Calculated properties

Task: estimate the r²SCAN result for theta-NTa (at a temperature of 300 K).
Answer: frequency at which the normalised accumulated lattice thermal conductivity reaches 50% 174 1/cm and frequency at which the normalised accumulated lattice thermal conductivity reaches 90% 222 1/cm

Q: What does r²SCAN give for Cu3(PO4)2 (P-1) (at 600 K)?
A: The frequency at which the normalised accumulated lattice thermal conductivity reaches 50% is 77 1/cm and the frequency at which the normalised accumulated lattice thermal conductivity reaches 90% is 247 1/cm.

Task: estimate the r²SCAN result for AsCoV (Pnma, No. 62) (at a temperature of 600 K).
Answer: frequency at which the normalised accumulated lattice thermal conductivity reaches 50% 100 1/cm and frequency at which the normalised accumulated lattice thermal conductivity reaches 90% 208 1/cm

Q: What does r²SCAN give for La₂O₁₂W₃ (C2/c, No. 15) (at a temperature of 600 K)?
A: The frequency at which the normalised accumulated lattice thermal conductivity reaches 50% is 41 1/cm and the frequency at which the normalised accumulated lattice thermal conductivity reaches 90% is 652 1/cm.

Q: What does r2SCAN+rVV10 give for BaCaAg2As2 (P-3m1) (at 300 K)?
A: The frequency at which the normalised accumulated lattice thermal conductivity reaches 50% is 47 1/cm and the frequency at which the normalised accumulated lattice thermal conductivity reaches 90% is 92 1/cm.

Task: estimate the r²SCAN result for Cu₂O₃ (R3̄c, No. 167) (at a temperature of 300 K).
Answer: frequency at which the normalised accumulated lattice thermal conductivity reaches 50% 95 1/cm and frequency at which the normalised accumulated lattice thermal conductivity reaches 90% 227 1/cm

Task: estimate the r²SCAN result for Ca₃O₈Ta₂ (I4₁/a, No. 88) (at a temperature of 600 K).
Answer: frequency at which the normalised accumulated lattice thermal conductivity reaches 50% 46 1/cm and frequency at which the normalised accumulated lattice thermal conductivity reaches 90% 285 1/cm

Q: What does r2SCAN+rVV10 give for AgGaSe₃Zn (Cm, No. 8) (at a temperature of 300 K)?
A: The frequency at which the normalised accumulated lattice thermal conductivity reaches 50% is 33 1/cm and the frequency at which the normalised accumulated lattice thermal conductivity reaches 90% is 96 1/cm.

Q: What does r2SCAN+rVV10 give for beta-O₂Se (at a temperature of 300 K)?
A: The frequency at which the normalised accumulated lattice thermal conductivity reaches 90% is 550 1/cm.

Q: What does r2SCAN+U+rVV10 give for CoO₄Te (P2/m, No. 10) (at a temperature of 600 K)?
A: The frequency at which the normalised accumulated lattice thermal conductivity reaches 50% is 80 1/cm and the frequency at which the normalised accumulated lattice thermal conductivity reaches 90% is 276 1/cm.

Q: What does r²SCAN give for GaO₄ScZn (R3m, No. 160) (at a temperature of 300 K)?
A: The frequency at which the normalised accumulated lattice thermal conductivity reaches 50% is 71 1/cm and the frequency at which the normalised accumulated lattice thermal conductivity reaches 90% is 206 1/cm.

Task: estimate the r2SCAN+rVV10 result for AsBaMgSbSr (Cmc2₁, No. 36) (at a temperature of 300 K).
Answer: frequency at which the normalised accumulated lattice thermal conductivity reaches 50% 39 1/cm and frequency at which the normalised accumulated lattice thermal conductivity reaches 90% 95 1/cm

Q: What does r²SCAN give for FGe₄Na₅O₁₆Pr₄ (I4̄, No. 82) (at a temperature of 300 K)?
A: The frequency at which the normalised accumulated lattice thermal conductivity reaches 50% is 39 1/cm and the frequency at which the normalised accumulated lattice thermal conductivity reaches 90% is 196 1/cm.

Task: estimate the r²SCAN result for Ca₃N₂OZn (P4/mmm, No. 123) (at a temperature of 300 K).
Answer: frequency at which the normalised accumulated lattice thermal conductivity reaches 50% 91 1/cm and frequency at which the normalised accumulated lattice thermal conductivity reaches 90% 275 1/cm